DFT results

PbBi2Te2Se2 (R-3m) / HSE06 with spin-orbit coupling / inversion energy by HSE06 (negative if inverted): -0.45 eV / band gap by HSE06 with spin-orbit coupling: 0.35 eV / topological band gap by HSE06: 0.35 eV